Formula; Symmetry; Method; Result
Co3Cu2AgIn2; R3m; PET-OMat-S (machine-learned potential); unit cell volume (hexagonal axes, 24 atoms) 342.9 Å³
TiWNiAl; F-43m; DFT-PBEsol; "unit cell volume (Z = 4) 223.3 Å³; volume per atom 13.96 Å³"